First-principles data

Compound; Symmetry; System; Theory; Remark; Result
ordered CaTe0.8S0.2; Immm, orthorhombic; holes; HSE06 with spin–orbit coupling; -; "absolute Seebeck coefficient S(T = 300 K) at doping level N = 1e+18 cm⁻³ 379 μV K⁻¹; absolute Seebeck coefficient S(T = 300 K) at doping level N = 1e+19 cm⁻³ 193 μV K⁻¹; absolute Seebeck coefficient S(T = 300 K) at doping level N = 1e+20 cm⁻³ 70 μV K⁻¹; absolute Seebeck coefficient S(T = 300 K) at doping level N = 1e+21 cm⁻³ 22 μV K⁻¹"
Fe4CoPd3B4; Amm2; on the lattice of Fe4CoNi3B4; GGA-PBEsol; -; magnetic moment 0.60 μB/atom
AgBr6RbRe; P-31c, trigonal; -; r2SCAN+rVV10; -; heat of formation -0.75 eV atom⁻¹
Ba2Cu3P4; Ibam, orthorhombic; -; r2SCAN with spin–orbit coupling; The undoped crystal's own electrons and holes change the coefficient by 10 μV/K or more up to 10²¹ per cm³ at 300 K, up to 10²¹ at 600 K and up to 10²¹ at 900 K, and the second set's often at heavier doping and lower temperature too. Those values, of which some even have their sign reversed, hang on the overlap, and on giving electrons and holes the same relaxation time. r2SCAN can close a real gap. HSE06 gives these bands no gap; "intrinsic Scc(300 K) -1 μV K⁻¹; intrinsic Scc(600 K) 1 μV K⁻¹; intrinsic Scc(900 K) 4 μV K⁻¹"
CGe2Si2; Imm2, orthorhombic; -; GFN1-xTB (tight binding); -; density of states within about 0.2 eV of the Fermi energy 0.105 states/eV per atom
C6H18AlCl3N2; Pnma, orthorhombic; +1% strain applied along the [100] axis; HSE06+D3; -; effective mass of electrons 1.14 m_0
Al2Mg2Se3Te2; P-3m1, trigonal; -; GW (G₀W₀@r2SCAN); -; calculated energy gap 3.24 eV
ordered Sr0.25Ca0.75Te0.5S0.5; Cmmm, orthorhombic; -; GGA-PBEsol; -; mean atomic volume 28.1 Å^3/atom
Cu4Pd3Ti2; C2/m, monoclinic; -; r²SCAN; -; "Ti 3d partial density of states at the Fermi level per eV per Ti atom 0.82; Pd 4d partial density of states at the Fermi level per eV per Pd atom 0.16; Cu 3d partial density of states at the Fermi level per eV per Cu atom 0.064"
Ac2NpRb3S6; C2/m, monoclinic; -; r2SCAN+rVV10; -; "density of states effective mass for electrons 1.2 m_0; conduction-band effective DOS at room temperature 3.1e+19 per cm³; ΔE to next CB (same spin) 0.01 eV; hole effective mass mp* 34 m_0; hole DOS mass mdh 13 m_0; effective density of states for holes at room temperature 1.2e+21 per cm³"
BaHgS2; Pmc21, orthorhombic; -; HSE; -; calculated energy gap 1.97 eV
BaMn3O38Ti18; P-1, triclinic; -; r2SCAN+U; -; "band-gap shift per unit pressure -14.9 meV/GPa; calculated band gap volume deformation potential 2.62 eV; log-log slope of magnetic moment versus volume 0.18; bulk modulus −V(∂P/∂V) 176 GPa"
Ag2NiO4Pb; P2/m, monoclinic; -; CHGNet 0.3.0 (machine-learned potential); not the ground state; lowest q = 0 optical phonon frequency ν_opt (minus sign if imaginary) 59.46 1/cm
Al6CaCu4; P-6m2, hexagonal; -; r²SCAN; -; "mean Bader charge on calcium atoms 1.36 e; mean Bader charge on copper atoms -2.22 e; mean Bader charge on aluminum atoms 1.25 e"
Ca4N4Si; P21/c, monoclinic; samarium substituting for calcium (Sm(Ca)), Wyckoff site 4e at 0.05, 0.08, 0.38, growth conditions giving the lowest defect formation energy; r2SCAN with HSE06 band edges; -; "formation energy at the VBM for charge state +1 -1.54 eV; formation energy at the VBM for charge state 0 0.89 eV"
zinc-blende AlSb(110) covered by cubic ZnGa2O4(110); -; -; r2SCAN+rVV10 with HSE06 band edges; -; "ΔEv (ZnGa2O4 relative to AlSb) -3.49 eV; ΔEc (ZnGa2O4 relative to AlSb) -0.62 eV"
CaIn4SnS8; R3m; -; r2SCAN+rVV10; -; "occupation n_5s per In atom 0.9; mean energy of the filled indium 5s states measured from the Fermi level -7.32 eV; occupation n_5p per In atom 1.5; occupation n_5s per Sn atom 1.8; mean energy of the filled tin 5s states measured from the Fermi level -5.31 eV; occupation n_5p per Sn atom 1.7"
ordered Sr1.5Ca0.5Au3Sn2; R-3m, rhombohedral; -; r²SCAN; -; ρλ figure of merit along the worst transport axis 42.4 ×10⁻¹⁶ Ω m²
ordered Hf0.5Zr0.5O2; P-4m2, tetragonal; -; SCAN0; -; calculated energy gap 7.09 eV
MnO8Sr4Ta; Cmmm, orthorhombic; -; r2SCAN+U; -; magnitude of the Mn spin magnetic moment with spin-orbit coupling 3.36 μB
corundum-type In2O3; -; T = 300 K; r²SCAN; -; "median phonon mean free path for heat conduction 110 nm; median group velocity vg of the heat carriers 3.0 km/s; median heat-carrier lifetime 31 ps"
SrAs; P-62m; Se on As's site, site 4h at 1/3 2/3 0.21; HSE; further charges may be stable; "(-/0) level relative to the valence band maximum 0.25 eV; (-/0) level's depth below the conduction band minimum 0.41 eV"
Ag2BaBi2; P21/m, monoclinic; -; r2SCAN+rVV10; -; "optical dielectric constant (real part, 633 nm) 6.3; dielectric loss factor ε″ at 633 nm wavelength 15"
LaO6SbSn; P312, trigonal; -; HSE; -; "clamped-ion dielectric permittivity ε(∞) 3.52; refr. index 1.88; refractive index anisotropy (Δn) 0.080; reflectivity below the band gap 0.093; electronic dipole polarizability 14.0 Å³ per formula unit"